{"compound": "orthorhombic Cs2CuMnI3Cl3", "space_group": "Fmm2", "method": "TM", "highest spin magnetic moment among all atomic sites [μB]": 4.203}
{"compound": "triclinic MnZn2WO6", "space_group": "P1", "system": "up-up-down magnetic order", "method": "optPBE-vdW", "highest spin magnetic moment among all atomic sites [μB]": 4.251, "energy relative to the ferromagnetically initialized state [meV per Mn atom]": -23.19}